r2SCAN+rVV10 run on GeSb2Te4(0001)/WSe2(0001) interface finished: W_sep = 0.27 J/m², minimum atom–atom distance between film and substrate = 3.69 Å, interfacial dipole = 0.02 eV
r2SCAN+rVV10 run on HfTaTeSSe2 (Pm), 2 + 2 superlattice finished: mean density of states in a window of roughly ±0.4 eV centred on E_F = 0.427 states/eV per atom
r2SCAN+rVV10 with HSE06 band edges run on ordered Bi2Se1.5S1.5 (No. 26), Se-on-Bi antisite, site 2b at 0.5 0.21 0.65 finished: ZPL for capture of a valence-band hole (initial charge state -1) = 0.93 eV, classical barrier ΔE_b for non-radiative hole capture in the -1 charge state = 0.02 eV
DFT (r2SCAN) run on DyAl3 (No. 166) finished: plasma energy ħω_p = 4.26 eV, √⟨v_F²⟩ = 6.74 ×10⁵ m/s, ρ·λ = 19.1 ×10⁻¹⁶ Ω m², ω_p,min = 4.25 eV, max. plasma freq. = 4.27 eV, ρ × λ (best axis) = 19.0 ×10⁻¹⁶ Ω m²
r2SCAN+rVV10 run on RbLiGe2Cl6 (No. 15) finished: Ge–Cl nearest-neighbor distance = 2.31 Å, Li–Cl nearest-neighbor distance = 2.40 Å, Rb–Cl nearest-neighbor distance = 3.29 Å
r2SCAN+rVV10 run on K2AgZnCl5 (No. 36) finished: electron effective mass along a = 0.32 m₀, electron effective mass m_e* along the c direction = 0.54 m₀, conduction-band effective mass along b = 0.73 m₀
DFT (r2SCAN) run on ScCo6Ge6 (No. 189) finished: Fermi-level DOS projected onto Sc 3d orbitals (per eV per Sc atom) = 0.34, Fermi-level DOS projected onto Co 3d orbitals (per eV per Co atom) = 0.47, Fermi-level DOS projected onto Ge 4s orbitals (per eV per Ge atom) = 0.012, Fermi-level DOS projected onto Ge 4p orbitals (per eV per Ge atom) = 0.12
r2SCAN+U+rVV10 run on V3ICl7 (No. 156) finished: total magnetic moment per atom = 0.00 μ_B/atom
DFT (r2SCAN) run on SrTiNiP2 (I-4m2) finished: phosphorus electric field gradient (V_zz) = 3.92 ×10²¹ V/m², EFG asymmetry parameter η at the P site = 0.96
DFT (r2SCAN) run on RuRhPt2 (No. 160) finished: G-modulus = 117 GPa, Young's modulus = 309 GPa, Poisson ratio = 0.32, mass per unit volume = 17 g/cm^3, incompressibility K = 284 GPa, elastic anisotropy index Aᵁ = 0.57
r2SCAN with HSE06 band edges run on PdSb2 on AlP(001) (remark: this method failed its lab check) finished: barrier height Φ_Bn = 0.93 eV, barrier height Φ_Bp = 1.33 eV
r2SCAN+U run on MgCrV(PO4)2F2 (No. 2) finished: √⟨u_a²⟩ of V at 298 K = 0.075 Å, b-axis RMS displacement of V at 298 K = 0.061 Å, root mean square atomic displacement (V, ∥ c, 298 K) = 0.065 Å, √⟨u_a²⟩ of P at 298 K = 0.059 Å, b-axis RMS displacement of P at 298 K = 0.063 Å, root mean square atomic displacement (P, ∥ c, 298 K) = 0.066 Å